First-principles data

r²SCAN+rVV10 predicts that monoclinic CsPb₂InO₆ (space group C2/m) has a magnetic moment of 0.00 μB per formula unit.

HSE06+D3 gives trigonal Gd₂SnI₂ (space group P3̄m1) a total magnetic moment of 0.00 μB per formula unit.

PBE predicts that cubic Nb₇Sb (space group Im3̄m) has a total spin moment of 0.00 μB/formula unit.

r²SCAN predicts that wurtzite-derived manganese germanium nitride has a magnetic moment of 0.00 μB per formula unit.

PBEsol predicts that orthorhombic MgNi₂O₄ (space group Cmcm) has a total spin moment of 1.64 μB/formula unit.

r²SCAN gives Ga3AsTe2 (space group P63/mcm) a net magnetic moment of 0.00 μB per formula unit.

PBEsol predicts that YScSe2 (space group P-3m1) has a total spin moment per formula unit of 0.00 μB.

r²SCAN gives monoclinic Cu₂HgSiSe₃S (space group Cm) a magnetic moment per formula unit of 0.00 μB.